Calculated properties

We ran hybrid DFT (HSE06) on Pt2SnO6 (space group P2/m, No. 10) and found that its cell volume V is 309.1 Å³, its number of formula units Z is 2 and its volume per atom is 17.17 Å³.
We ran HSE12 on LaYMg4Cd2 (space group P4/mmm, No. 123) and found that its unit-cell volume (8 atoms) is 193.8 Å³ and its volume per atom is 24.22 Å³.
We ran DFT (PBE) on SnGe2SeTe2 (space group P3m1) and found that its unit cell volume (6 atoms) is 168.7 Å³.
We ran DFT (r2SCAN) on Pd2Au2AgCu2 (space group C2/m) and found that its volume of the unit cell (Z = 2) is 210.5 Å³.
We ran r2SCAN+rVV10 on CrZr3S8 (space group R-3m) and found that its volume of the unit cell (hexagonal axes, Z = 3) is 790.6 Å³ and its volume per atom is 21.96 Å³.
When MgTl2SiSe4 (space group I-42m, No. 121) is calculated with DFT (PBEsol), the cell volume is 409.8 Å³, the number of atoms in the cell is 16 and the volume per atom is 25.61 Å³.
When Zn2SeTe (space group P3m1, No. 156) is calculated with PET-OMAD-S (machine-learned potential), the cell volume is 100.7 Å³, the number of formula units Z is 1 and the volume per atom is 25.18 Å³.
When Ag2In2SnSb (space group R3m, No. 160) is calculated with DFT (r2SCAN), the cell volume V (hexagonal axes) is 451.6 Å³ and the number of formula units Z is 3.
When BaAu2Se2 (space group I4/mmm) is calculated with PET-OMat-S (machine-learned potential), the cell volume V is 251.3 Å³ and the number of formula units Z is 2.
When CaC2-III (space group C2/m, No. 12) is calculated with optB88-vdW, the unit cell volume is 194.2 Å³ and the number of formula units Z is 4.
When RbLiTe (space group P6_3/mmc, No. 194) is calculated with hybrid DFT (HSE06), the conventional cell volume (Z = 2) is 205.3 Å³ and the volume per atom is 34.21 Å³.
When NpRh2Sb2 (space group I4/mmm, No. 139) is calculated with DFT (PBE), the cell volume V (10 atoms) is 212.7 Å³.